DFT results

Q: What does DFT-r2SCAN give for Zn$_{12}$Pd$_{3}$Mn in P4/mmm?
A: The magnetic moment on the manganese atom is 3.59 Bohr magnetons.

Task: estimate the r2SCAN+U result for MnBO3 in C2/c.
Answer: magnetic moment on the manganese atom 3.41 Bohr magnetons

Q: What does r2SCAN+U give for AmVSi2O7 in C2?
A: The magnetic moment on the americium atom is 5.40 Bohr magnetons and the magnetic moment on the vanadium atom is 1.54 Bohr magnetons.

Task: estimate the DFT-r2SCAN result for Fe$_{5}$VZr$_{4}$ in P4/mmm.
Answer: magnetic moment on the vanadium atom -1.85 Bohr magnetons

Q: What does r2SCAN+U give for NpLaCl$_{6}$ in P$\bar{6}$?
A: The magnetic moment on the neptunium atom is 3.79 Bohr magnetons.

Q: What does DFT-r2SCAN give for Sc$_{6}$YLa in P$\bar{6}$m2?
A: The magnetic moment on the lanthanum atom is 0.17 Bohr magnetons and the magnetic moment on the yttrium atom is 0.31 Bohr magnetons.

Task: estimate the r2SCAN+U result for PuInCaCl$_{6}$ in P$\bar{3}$1c.
Answer: magnetic moment on the plutonium atom 4.72 Bohr magnetons

Task: estimate the r2SCAN+U+rVV10 result for Fe$_{2}$CoTlCl$_{8}$ in P$\bar{1}$.
Answer: magnetic moment on the cobalt atom -2.63 Bohr magnetons and magnetic moment on the iron atom 3.69 Bohr magnetons

Task: estimate the r2SCAN+rVV10 result for IrGdCl$_{6}$ in C2.
Answer: magnetic moment on the gadolinium atom 6.93 Bohr magnetons

Q: What does DFT-r2SCAN give for PtRuMnHf in F$\bar{4}$3m?
A: The magnetic moment on the manganese atom is 4.09 Bohr magnetons, the magnetic moment on the ruthenium atom is 0.55 Bohr magnetons and the magnetic moment on the platinum atom is 0.24 Bohr magnetons.

Q: What does r2SCAN+rVV10 give for RbReH2Cl8 in P-1?
A: The magnetic moment on the rhenium atom is 1.21 Bohr magnetons.

Q: What does DFT-r2SCAN give for Ni$_{6}$MnV in P4/mmm?
A: The magnetic moment on the vanadium atom is -0.17 Bohr magnetons and the magnetic moment on the manganese atom is 3.71 Bohr magnetons.

Q: What does DFT-r2SCAN give for PuTlNaF$_{6}$ in P$\bar{3}$1c?
A: The magnetic moment on the plutonium atom is 3.51 Bohr magnetons.

Q: What does r2SCAN+rVV10 give for YLaSb in I4/mmm?
A: The magnetic moment on the lanthanum atom is 0.34 Bohr magnetons, the magnetic moment on the yttrium atom is 0.48 Bohr magnetons and the magnetic moment on the antimony atom is -0.04 Bohr magnetons.

Q: What does DFT-r2SCAN give for VMn2Zn in P4/mmm?
A: The magnetic moment on the vanadium atom is -2.25 Bohr magnetons, the magnetic moment on the manganese atom is 3.29 Bohr magnetons and the magnetic moment on the zinc atom is -0.07 Bohr magnetons.

Task: estimate the DFT-r2SCAN result for FeScBC in P4/nmm.
Answer: magnetic moment on the scandium atom -0.04 Bohr magnetons, magnetic moment on the iron atom 2.10 Bohr magnetons, magnetic moment on the boron atom -0.05 Bohr magnetons and magnetic moment on the carbon atom 0.04 Bohr magnetons

Q: What does DFT-r2SCAN give for Ga$_{3}$CoMg$_{2}$ in P6$_{3}$/mmc?
A: The magnetic moment on the cobalt atom is 0.51 Bohr magnetons.

Task: estimate the r2SCAN+rVV10 result for C$_{4}$H$_{10}$Cl$_{4}$NbS$_{2}$ in P2$_{1}$.
Answer: magnetic moment on the niobium atom 0.56 Bohr magnetons

Q: What does r2SCAN+U give for FeCaTeO$_{6}$ in P312?
A: The magnetic moment on the iron atom is 3.39 Bohr magnetons.

Task: estimate the r2SCAN+U+rVV10 result for Ti$_{3}$PoCl$_{7}$ in P3m1.
Answer: magnetic moment on the titanium atom 0.87 Bohr magnetons and magnetic moment on the polonium atom -0.09 Bohr magnetons

Q: What does DFT-r2SCAN give for FePd7 in Fm-3m?
A: The magnetic moment on the iron atom is 3.62 Bohr magnetons.

Task: estimate the r2SCAN+rVV10 result for PuAl$_{2}$Cl$_{8}$ in C2/c.
Answer: magnetic moment on the plutonium atom 5.48 Bohr magnetons

Task: estimate the DFT-r2SCAN result for ScCo4In in F-43m.
Answer: magnetic moment on the scandium atom -0.34 Bohr magnetons and magnetic moment on the cobalt atom 1.86 Bohr magnetons

Q: What does DFT-r2SCAN give for ReLa$_{6}$O$_{12}$ in R$\bar{3}$?
A: The magnetic moment on the rhenium atom is 0.45 Bohr magnetons.

Q: What does r2SCAN+U give for Y3CoO6 in Cmc21?
A: The magnetic moment on the cobalt atom is 2.79 Bohr magnetons.

Task: estimate the DFT-r2SCAN result for Cu$_{4}$RhNi in P4/mmm.
Answer: magnetic moment on the nickel atom 0.15 Bohr magnetons and magnetic moment on the rhodium atom 0.61 Bohr magnetons

Task: estimate the r2SCAN+rVV10 result for EuKRb$_{2}$I$_{6}$ in C2/m.
Answer: magnetic moment on the europium atom 6.44 Bohr magnetons

Q: What does r2SCAN+U give for UMnO$_{4}$ in Cmmm?
A: The magnetic moment on the manganese atom is 4.13 Bohr magnetons and the magnetic moment on the uranium atom is 0.19 Bohr magnetons.
Measurements on UMnO4 (Imma) find an ordered moment of 4.9 μB (for Mn, neutron diffraction).

Q: What does r2SCAN+rVV10 give for CsZnPuTe₃ in Cmcm?
A: The magnetic moment on the plutonium atom is 4.97 Bohr magnetons.

Q: What does r2SCAN+rVV10 give for Cs$_{3}$P$_{2}$ in C2/c?
A: The magnetic moment on the phosphorus atom is 0.15 Bohr magnetons.

Q: What does r2SCAN+rVV10 give for SnPuNaBr$_{6}$ in P$\bar{3}$1c?
A: The magnetic moment on the plutonium atom is 4.80 Bohr magnetons.

Q: What does DFT-r2SCAN give for CuMn$_{3}$Ti$_{4}$ in Pmmm?
A: The magnetic moment on the copper atom is -0.05 Bohr magnetons.